First-principles data

Task: estimate the DD-RSH-CAM result for orthorhombic CdMg2Te3 (Pnnm).
Answer: calculated band gap by DD-RSH-CAM 3.26 eV